Computed values

Formula	Space group	Theory	Result
B2Eu3N3Rh2	I4/mmm, No. 139	r²SCAN	formation energy relative to the convex hull 12 meV/atom; cohesive energy of the solid 5.51 eV atom⁻¹; DOS(EF) 1.01 per eV per atom; bare electronic specific heat coefficient γ 23.8 mJ/(mol K²); calculated density 8.56 g/cm³
Ga3N3Ta4Y2	C2/c, No. 15	r²SCAN	formation energy relative to the convex hull 118 meV/atom; cohesive energy of the solid 6.20 eV atom⁻¹; DOS(EF) 0.32 per eV per atom; bare electronic specific heat coefficient γ 9.0 mJ/(mol K²); calculated density 10.56 g/cm³; ΔHf (incl. SOC) -0.950 eV atom⁻¹
S2V	R-3m, No. 166	r2SCAN+rVV10	formation energy relative to the convex hull 31 meV/atom; cohesive energy of the solid 4.73 eV atom⁻¹; DOS(EF) 0.16 per eV per atom; bare electronic specific heat coefficient γ 1.11 mJ/(mol K²); calculated density 3.57 g/cm³
BaPd2SbSn	P21/m, No. 11	r²SCAN	formation energy relative to the convex hull 0.0 meV/atom; cohesive energy of the solid 4.04 eV atom⁻¹; DOS(EF) 0.51 per eV per atom; bare electronic specific heat coefficient γ 5.95 mJ/(mol K²); calculated density 8.05 g/cm³; ΔHf (incl. SOC) -0.827 eV atom⁻¹
MgTc2Zr3	P4/mmm, No. 123	r²SCAN	formation energy relative to the convex hull 0.0 meV/atom; cohesive energy of the solid 5.51 eV atom⁻¹; DOS(EF) 0.64 per eV per atom; bare electronic specific heat coefficient γ 9.00 mJ/(mol K²); calculated density 7.02 g/cm³
Ni8PdP2	P-1	r²SCAN	formation energy relative to the convex hull 107 meV/atom; cohesive energy of the solid 4.60 eV atom⁻¹; DOS(EF) 0.86 per eV per atom; bare electronic specific heat coefficient γ 22.2 mJ/(mol K²); calculated density 8.65 g/cm³
LaPdAuSn	P63mc	r²SCAN	formation energy relative to the convex hull 65 meV/atom; cohesive energy of the solid 4.48 eV atom⁻¹; DOS(EF) 0.80 per eV per atom; bare electronic specific heat coefficient γ 7.56 mJ/(mol K²); calculated density 10.11 g/cm³; ΔHf (incl. SOC) -0.809 eV atom⁻¹
FePd2Pt3	Cmmm, No. 65	r²SCAN	formation energy relative to the convex hull 0.0 meV/atom; cohesive energy of the solid 5.19 eV atom⁻¹; DOS(EF) 0.65 per eV per atom; bare electronic specific heat coefficient γ 9.12 mJ/(mol K²); calculated density 16.02 g/cm³; ΔHf (incl. SOC) -0.195 eV atom⁻¹
NiScZn3	Pm-3m, No. 221	r²SCAN	formation energy relative to the convex hull 16 meV/atom; cohesive energy of the solid 2.97 eV atom⁻¹; DOS(EF) 0.50 per eV per atom; bare electronic specific heat coefficient γ 5.95 mJ/(mol K²); calculated density 6.71 g/cm³
NbNi8	I4/mmm, No. 139	r²SCAN	formation energy relative to the convex hull 29 meV/atom; cohesive energy of the solid 4.95 eV atom⁻¹; DOS(EF) 1.09 per eV per atom; bare electronic specific heat coefficient γ 23.04 mJ/(mol K²); calculated density 9.29 g/cm³
Ir2NiTa	P4/mmm, No. 123	r²SCAN	formation energy relative to the convex hull 38 meV/atom; cohesive energy of the solid 7.30 eV atom⁻¹; DOS(EF) 0.34 per eV per atom; bare electronic specific heat coefficient γ 3.20 mJ/(mol K²); calculated density 18.44 g/cm³; ΔHf (incl. SOC) -0.589 eV atom⁻¹
Al2Fe3Si	P63/mmc, No. 194	r²SCAN	formation energy relative to the convex hull 0.0 meV/atom; cohesive energy of the solid 4.58 eV atom⁻¹; DOS(EF) 0.37 per eV per atom; bare electronic specific heat coefficient γ 5.16 mJ/(mol K²); calculated density 5.53 g/cm³
Au3CaGa4	P4/mmm, No. 123	r²SCAN	formation energy relative to the convex hull 9 meV/atom; cohesive energy of the solid 3.42 eV atom⁻¹; DOS(EF) 0.34 per eV per atom; bare electronic specific heat coefficient γ 6.32 mJ/(mol K²); calculated density 9.48 g/cm³; ΔHf (incl. SOC) -0.478 eV atom⁻¹
Co3FeTi2	P-3m1, No. 164	r²SCAN	formation energy relative to the convex hull 20 meV/atom; cohesive energy of the solid 5.03 eV atom⁻¹; DOS(EF) 0.47 per eV per atom; bare electronic specific heat coefficient γ 6.60 mJ/(mol K²); calculated density 7.18 g/cm³
Ba6P2I3Cl	C2/m	r2SCAN+rVV10	formation energy relative to the convex hull 0.0 meV/atom; cohesive energy of the solid 3.97 eV atom⁻¹; DOS(EF) 0.41 per eV per atom; bare electronic specific heat coefficient γ 11.6 mJ/(mol K²); calculated density 4.72 g/cm³; ΔHf (incl. SOC) -1.788 eV atom⁻¹
Pt3Sc2Ti	Immm, No. 71	r²SCAN	formation energy relative to the convex hull 0.0 meV/atom; cohesive energy of the solid 6.19 eV atom⁻¹; DOS(EF) 0.46 per eV per atom; bare electronic specific heat coefficient γ 6.48 mJ/(mol K²); calculated density 11.4 g/cm³; ΔHf (incl. SOC) -1.213 eV atom⁻¹
NiRhCuZn	F-43m	r²SCAN	formation energy relative to the convex hull 102 meV/atom; cohesive energy of the solid 3.98 eV atom⁻¹; DOS(EF) 0.74 per eV per atom; bare electronic specific heat coefficient γ 7.00 mJ/(mol K²); calculated density 9.85 g/cm³
BPt2	P63/mmc, No. 194	r²SCAN	formation energy relative to the convex hull 91 meV/atom; cohesive energy of the solid 6.04 eV atom⁻¹; DOS(EF) 0.60 per eV per atom; bare electronic specific heat coefficient γ 4.26 mJ/(mol K²); calculated density 17.36 g/cm³; ΔHf (incl. SOC) -0.169 eV atom⁻¹
As2Cu3Y	P-3m1, No. 164	r²SCAN	formation energy relative to the convex hull 65 meV/atom; cohesive energy of the solid 4.15 eV atom⁻¹; DOS(EF) 0.04 per eV per atom; bare electronic specific heat coefficient γ 0.60 mJ/(mol K²); calculated density 7.33 g/cm³
Ni3RhPt12	P4/mmm	r²SCAN	formation energy relative to the convex hull 13 meV/atom; cohesive energy of the solid 5.54 eV atom⁻¹; DOS(EF) 1.25 per eV per atom; bare electronic specific heat coefficient γ 47.0 mJ/(mol K²); calculated density 18.79 g/cm³; ΔHf (incl. SOC) -0.063 eV atom⁻¹
Ti5VZn2	I4/mmm, No. 139	r²SCAN	formation energy relative to the convex hull 45 meV/atom; cohesive energy of the solid 3.97 eV atom⁻¹; DOS(EF) 0.75 per eV per atom; bare electronic specific heat coefficient γ 14.08 mJ/(mol K²); calculated density 5.43 g/cm³
Sc2AuC	P63/mmc	r²SCAN	formation energy relative to the convex hull 31 meV/atom; cohesive energy of the solid 5.48 eV atom⁻¹; DOS(EF) 0.50 per eV per atom; bare electronic specific heat coefficient γ 4.68 mJ/(mol K²); calculated density 7.41 g/cm³; ΔHf (incl. SOC) -0.708 eV atom⁻¹
BiO4Te	C2/c, No. 15	r²SCAN	formation energy relative to the convex hull 135 meV/atom; cohesive energy of the solid 3.75 eV atom⁻¹; DOS(EF) 0.15 per eV per atom; bare electronic specific heat coefficient γ 2.16 mJ/(mol K²); calculated density 7.64 g/cm³; ΔHf (incl. SOC) -1.009 eV atom⁻¹
LaMg5Rh2	Immm, No. 71	r²SCAN	formation energy relative to the convex hull 16 meV/atom; cohesive energy of the solid 3.32 eV atom⁻¹; DOS(EF) 0.46 per eV per atom; bare electronic specific heat coefficient γ 8.64 mJ/(mol K²); calculated density 4.57 g/cm³